Calculated properties

Task: estimate the PBEsol, with the gap widened to HSE06's result for tetragonal BaCdPF [#129].
Answer: electronic dielectric constant with a scissor shift to the HSE06 band gap 6.4 and ε_static (E_g widened to the HSE06 value) 20.1